Calculated properties

Compound & Symmetry & Case & Method & Result \\
\hline
Ca4GeAs & P4/mmm & - & r²SCAN & plasma frequency 2.62 eV; rms Fermi velocity 4.21 ×10⁵ m/s; resistivity times mean free path 30.9 ×10⁻¹⁶ Ω m²; lowest plasma frequency 2.53 eV; highest plasma frequency 2.79 eV; resistivity times mean free path along best axis 26.8 ×10⁻¹⁶ Ω m² \\
ordered Sr0.5Ca0.5P & P-62m & temperature: 600 K & r2SCAN+rVV10 & lattice thermal conductivity 2.8 W/(m K); isotopically pure lattice thermal conductivity 2.8 W/(m K); lattice thermal conductivity in 100 nm grains 2.1 W/(m K); lattice thermal diffusivity 1.8 mm²/s; isochoric heat capacity 1.56 MJ/(m³ K); heat capacity weighted anharmonic linewidth percent of frequency 3.5 \\